First-principles data

Calculations on Y8PSe4S3 (space group R-3m) with r²SCAN yield a Fermi-level DOS projected onto Y 4d orbitals (per eV per Y atom) of 0.62, a Fermi-level DOS projected onto P 3p orbitals (per eV per P atom) of 0.054, a Fermi-level DOS projected onto Se 4p orbitals (per eV per Se atom) of 0.077 and a Fermi-level DOS projected onto S 3p orbitals (per eV per S atom) of 0.046.
With r²SCAN, we obtain for the La-Ga-Sn compound La3Ga2Sn3 (space group Cmcm, orthorhombic) a Fermi-level DOS projected onto La 5d orbitals (per eV per La atom) of 0.44, a Fermi-level DOS projected onto La 4f orbitals (per eV per La atom) of 0.066, a Fermi-level DOS projected onto Ga 4s orbitals (per eV per Ga atom) of 0.019, a Fermi-level DOS projected onto Ga 4p orbitals (per eV per Ga atom) of 0.21, a Fermi-level DOS projected onto Sn 5s orbitals (per eV per Sn atom) of 0.009 and a Fermi-level DOS projected onto Sn 5p orbitals (per eV per Sn atom) of 0.17.
Calculations on copper germanide (Cu10Ge3) (space group P63, hexagonal) with r²SCAN yield a Fermi-level DOS projected onto Cu 3d orbitals (per eV per Cu atom) of 0.081, a Fermi-level DOS projected onto Ge 4s orbitals (per eV per Ge atom) of 0.065 and a Fermi-level DOS projected onto Ge 4p orbitals (per eV per Ge atom) of 0.35.
With r²SCAN, we obtain for the Sc-Zn-Ga compound Sc3Zn4Ga4 (space group Immm, orthorhombic) a Fermi-level DOS projected onto Sc 3d orbitals (per eV per Sc atom) of 1.02, a Fermi-level DOS projected onto Zn 3d orbitals (per eV per Zn atom) of 0.016, a Fermi-level DOS projected onto Ga 4s orbitals (per eV per Ga atom) of 0.018 and a Fermi-level DOS projected onto Ga 4p orbitals (per eV per Ga atom) of 0.28.
Calculations on the Ni-Rh-Pt compound Ni2RhPt8 (space group P-1, triclinic) with r²SCAN yield a Fermi-level DOS projected onto Ni 3d orbitals (per eV per Ni atom) of 0.98, a Fermi-level DOS projected onto Rh 4d orbitals (per eV per Rh atom) of 1.59 and a Fermi-level DOS projected onto Pt 5d orbitals (per eV per Pt atom) of 0.98.
Calculations on yttrium indium silicide (Y11In6Si4) (space group I4/mmm, tetragonal) with r²SCAN yield a Fermi-level DOS projected onto Y 4d orbitals (per eV per Y atom) of 0.51, a Fermi-level DOS projected onto In 5s orbitals (per eV per In atom) of 0.023, a Fermi-level DOS projected onto In 5p orbitals (per eV per In atom) of 0.43 and a Fermi-level DOS projected onto Si 3p orbitals (per eV per Si atom) of 0.14.
With r²SCAN, we obtain for the Y-Pt-Al compound Y3Pt2Al3 (space group Pnma, orthorhombic) a Fermi-level DOS projected onto Y 4d orbitals (per eV per Y atom) of 0.97, a Fermi-level DOS projected onto Pt 5d orbitals (per eV per Pt atom) of 0.21 and a Fermi-level DOS projected onto Al 3p orbitals (per eV per Al atom) of 0.65.
With r²SCAN, we obtain for EuTa2O6 (space group P4/mmm) a Fermi-level DOS projected onto Eu 5d orbitals (per eV per Eu atom) of 0.003, a Fermi-level DOS projected onto Eu 4f orbitals (per eV per Eu atom) of 2.24, a Fermi-level DOS projected onto Ta 5d orbitals (per eV per Ta atom) of 0.021 and a Fermi-level DOS projected onto O 2p orbitals (per eV per O atom) of 0.006.
Calculations on Zr2Ga (space group P63/mmc) with r²SCAN yield a Fermi-level DOS projected onto Zr 4d orbitals (per eV per Zr atom) of 1.22, a Fermi-level DOS projected onto Ga 4s orbitals (per eV per Ga atom) of 0.026 and a Fermi-level DOS projected onto Ga 4p orbitals (per eV per Ga atom) of 0.21.
Calculations on the U-Fe-Al compound UFeAl (space group Amm2, orthorhombic) with r²SCAN yield a Fermi-level DOS projected onto U 6d orbitals (per eV per U atom) of 0.51, a Fermi-level DOS projected onto U 5f orbitals (per eV per U atom) of 1.93, a Fermi-level DOS projected onto Fe 3d orbitals (per eV per Fe atom) of 0.51 and a Fermi-level DOS projected onto Al 3p orbitals (per eV per Al atom) of 0.25.
Calculations on Ac2Pt3GaSi4 (space group P-4m2) with r²SCAN yield a Fermi-level DOS projected onto Ac 6d orbitals (per eV per Ac atom) of 0.41, a Fermi-level DOS projected onto Ac 5f orbitals (per eV per Ac atom) of 0.10, a Fermi-level DOS projected onto Pt 5d orbitals (per eV per Pt atom) of 0.17, a Fermi-level DOS projected onto Ga 4s orbitals (per eV per Ga atom) of 0.059, a Fermi-level DOS projected onto Ga 4p orbitals (per eV per Ga atom) of 0.13 and a Fermi-level DOS projected onto Si 3p orbitals (per eV per Si atom) of 0.27.
With r²SCAN, we obtain for zirconium carbide (Zr32C31) (space group Pm-3m, cubic) a Fermi-level DOS projected onto Zr 4d orbitals (per eV per Zr atom) of 0.12 and a Fermi-level DOS projected onto C 2p orbitals (per eV per C atom) of 0.15.
Calculations on barium aluminum nitride (Ba6Al5N) (space group R-3c, rhombohedral) with r²SCAN yield a Fermi-level DOS projected onto Ba 5d orbitals (per eV per Ba atom) of 0.60, a Fermi-level DOS projected onto Al 3p orbitals (per eV per Al atom) of 0.42 and a Fermi-level DOS projected onto N 2p orbitals (per eV per N atom) of 0.079.
With r²SCAN, we obtain for BaZn3Sn3 (space group R-3m) a Fermi-level DOS projected onto Ba 5d orbitals (per eV per Ba atom) of 0.27, a Fermi-level DOS projected onto Zn 3d orbitals (per eV per Zn atom) of 0.008, a Fermi-level DOS projected onto Sn 5s orbitals (per eV per Sn atom) of 0.061 and a Fermi-level DOS projected onto Sn 5p orbitals (per eV per Sn atom) of 0.55.
With r²SCAN+rVV10, we obtain for thallium gadolinium silver telluride (TlGdAgTe3) (space group Cmcm, orthorhombic) a Fermi-level DOS projected onto Tl 6s orbitals (per eV per Tl atom) of 0.18, a Fermi-level DOS projected onto Tl 6p orbitals (per eV per Tl atom) of 0.045, a Fermi-level DOS projected onto Ag 4d orbitals (per eV per Ag atom) of 0.20, a Fermi-level DOS projected onto Gd 5d orbitals (per eV per Gd atom) of 0.18, a Fermi-level DOS projected onto Gd 4f orbitals (per eV per Gd atom) of 0.064 and a Fermi-level DOS projected onto Te 5s orbitals (per eV per Te atom) of 0.006.
With r²SCAN, we obtain for zirconium aluminum selenide (Zr6AlSe2) (space group Pnnm, orthorhombic) a Fermi-level DOS projected onto Zr 4d orbitals (per eV per Zr atom) of 0.84, a Fermi-level DOS projected onto Al 3p orbitals (per eV per Al atom) of 0.17 and a Fermi-level DOS projected onto Se 4p orbitals (per eV per Se atom) of 0.050.